Simulation summary

Crystal, Space group, Theory, Result
Sc3InS6, R3, MS1, volume of the unit cell (hexagonal axes) 655.6 Å³; number of formula units Z 3
La2Au6In, Fm-3m, PBEsol, unit cell volume 819.2 Å³; number of formula units Z 4; volume per atom 22.76 Å³
silver selenogallate, P42/m, PBEsol, volume of the conventional unit cell (8 atoms) 237.1 Å³
C15 LaRh2, Fd-3m, revPBE+D3, unit cell volume (24 atoms) 433.7 Å³
USnTe4, Cmc21, r2SCAN+rVV10, unit cell volume 824.6 Å³; number of atoms in the cell 24
Tm2TeS2, P-3m1, r2SCAN, unit cell volume (5 atoms) 127.5 Å³
LuNiH3, Cmcm, r2SCAN, conventional cell volume 172.2 Å³; number of formula units Z 4
SrLaTa4N8, Amm2, r2SCAN, unit cell volume (Z = 2) 348.0 Å³
K2CaSiO4, Pca21, r2SCAN, volume of the unit cell (Z = 8) 1040 Å³
SnGeSi2O8, C2, SevenNet-0 (machine-learned potential), cell volume 391.6 Å³; number of formula units Z 2; volume per atom 16.32 Å³
In2GaAs3, Imm2, SevenNet-0 (machine-learned potential), volume of the conventional unit cell 331.4 Å³; number of atoms in the cell 12
Al2TeS2, Cmc21, r2SCAN+rVV10, cell volume V (Z = 4) 506.0 Å³